CaPdAuGa2 (space group I-4m2); r2SCAN meta-GGA; distance between nearest gallium atoms: 2.52 angstrom; minimum Au–Ga interatomic distance: 2.54 angstrom; minimum Pd–Ga interatomic distance: 2.54 angstrom; minimum Ca–Pd interatomic distance: 3.34 angstrom
EuO<sub>4</sub>W (space group I4<sub>1</sub>/a); r2SCAN meta-GGA; minimum W–O interatomic distance: 1.80 angstrom; minimum Eu–O interatomic distance: 2.54 angstrom